| Compound | Symmetry | Case | Theory | Remark | Result |
|---|---|---|---|---|---|
| Mo4RuPt2Ni | Amm2 | - | r2SCAN | - | density ρ 13.29 g cm⁻³; mean distance to the closest neighbouring atom 2.717 Å; cell parameter a 4.462 Å; unit-cell edge length b 5.461 Å; lattice parameter c 9.572 Å; mean bond length between the Ru site and its 12 nearest neighbours 2.743 Å |
| Cu2HgSnTe3S | Cm | - | r2SCAN+rVV10 | - | density ρ 6.53 g cm⁻³; decomposition energy (negative if stable) 35 meV per atom; cohesive energy per atom 3.08 eV/atom |
| SrFe2SiO5 | P21/c | - | r2SCAN+U | - | density ρ 4.13 g cm⁻³; decomposition energy (negative if stable) 31 meV per atom |
| Zr(HPO4)F2 | Pma2 | - | r2SCAN+rVV10 | - | density ρ 3.53 g cm⁻³; cohesive energy per atom 5.65 eV/atom |
| GeTcO4 | C2/m | - | r2SCAN | - | density ρ 6.42 g cm⁻³; decomposition energy (negative if stable) 19 meV per atom; cohesive energy per atom 5.31 eV/atom |
| TaSi15B8P8 | C2 | - | r2SCAN | - | density ρ 3.16 g cm⁻³; decomposition energy (negative if stable) 157 meV per atom; cohesive energy per atom 4.96 eV/atom |
| amorphous Si70B30 oxide | - | - | r2SCAN+rVV10 | a learned potential made the glass | density ρ 2.128 g cm⁻³; Young's modulus 52.766 GPa; avg. CN of cations 3.691; mean bond distance 1.558 Å; energy of formation ΔEf -2.848 eV/atom |
| Zn2CrWN4 | P3m1 | (1+1) SL | r2SCAN | - | density ρ 8.752 g cm⁻³; mean distance to the closest neighbouring atom 1.970 Å; cell parameter a 2.862 Å; lattice parameter c 11.30 Å; W–neighbour distance averaged over the 6 closest atoms 2.099 Å; Cr–neighbour distance averaged over the 6 closest atoms 2.023 Å |
| Hf2NbWC4 | Pmmn | - | r2SCAN | - | density ρ 12.32 g cm⁻³; decomposition energy (negative if stable) 46 meV per atom; cohesive energy per atom 7.91 eV/atom; total DOS at the Fermi energy 0.37 per eV per atom |
| PbMg2O4 | P4122 | - | r2SCAN | - | density ρ 6.21 g cm⁻³; cohesive energy per atom 4.61 eV/atom |
| K4Nb8SiO18(PO4)4 | P-4m2 | - | r2SCAN | - | density ρ 3.67 g cm⁻³ |
| a-La0.71Zr0.29O1.645 | - | - | r2SCAN+rVV10 | a learned potential made the glass | density ρ 6.03 g cm⁻³ |